Simulation summary

film of BeSi3 on amorphous Al2O3 by r2SCAN meta-GGA (remark: a learned potential made the glass) -> Φ_m of the separated electrode 4.360 eV, ideal work of separation with unrelaxed surfaces 2.379 J/m^2
NbRe on amorphous HfO2 by r2SCAN meta-GGA (remark: a learned potential made the glass) -> Φ_m of the separated electrode 3.766 eV, ideal work of separation with unrelaxed surfaces 2.987 J/m^2
Bi3Cu on amorphous ZrO2 by r2SCAN meta-GGA (remark: a learned potential made the glass) -> Φ_m of the separated electrode 4.02 eV, ideal work of separation with unrelaxed surfaces 0.189 J/m^2
largely disordered CaNi on amorphous Al2O3 with 7 O/nm² between them by r2SCAN meta-GGA (remark: a learned potential made the glass) -> Φ_m of the separated electrode 2.801 eV
film of largely disordered AlSc on amorphous ZrO2, interfacial oxygen 7 nm⁻² by r2SCAN meta-GGA (remark: a learned potential made the glass) -> Φ_m of the separated electrode 3.431 eV
film of crystalline Nb3Ti on amorphous Al2O3, interfacial oxygen 7 nm⁻² by r2SCAN meta-GGA (remark: a learned potential made the glass) -> Φ_m of the separated electrode 4.428 eV, ideal work of separation with unrelaxed surfaces 1.724 J/m^2
film of MoRu on amorphous Al2O3 by r2SCAN meta-GGA (remark: a learned potential made the glass) -> Φ_m of the separated electrode 4.222 eV, ideal work of separation with unrelaxed surfaces 1.934 J/m^2
film of RhW on amorphous HfO2 by r2SCAN meta-GGA (remark: a learned potential made the glass) -> Φ_m of the separated electrode 4.473 eV, ideal work of separation with unrelaxed surfaces 2.470 J/m^2
film of Ta3Y on amorphous HfO2 by r2SCAN meta-GGA (remark: a learned potential made the glass) -> Φ_m of the separated electrode 2.94 eV, ideal work of separation with unrelaxed surfaces 3.25 J/m^2
RuSi3 on amorphous HfSiO4 by r2SCAN meta-GGA (remark: a learned potential made the glass) -> Φ_m of the separated electrode 4.71 eV, ideal work of separation with unrelaxed surfaces 0.875 J/m^2
Tc3Os on amorphous Al2O3 by r2SCAN meta-GGA (remark: a learned potential made the glass) -> Φ_m of the separated electrode 4.247 eV, ideal work of separation with unrelaxed surfaces 2.107 J/m^2
film of crystalline HfZr on amorphous HfO2, interfacial oxygen 4.5 nm⁻² by r2SCAN meta-GGA (remark: a learned potential made the glass) -> Φ_m of the separated electrode 3.897 eV, ideal work of separation with unrelaxed surfaces 3.332 J/m^2